Calculated properties

compound, symmetry, method, result, experimental value
Cs2YbIBrCl2, I4mm, r2SCAN+rVV10, size of the Cl NMR quadrupolar coupling C_Q 7.03 MHz; highest ν_NQR(Cl) 3.55 MHz, -
LaRh2Al3, P6/mmm, r²SCAN, E_form -0.86 eV/atom, -
stannite Cu2ZnGeS4, -, "the study of doping limits (r2SCAN, against HSE06's band edges)", n-type doping limit below the conduction band minimum 0.801 eV; p-type pinning energy relative to the VBM 0.21 eV, -
SrSeO4, P21/c, GGA-PBEsol, E_form -1.76 eV/atom, formation enthalpy -1143 kJ/mol (298 K)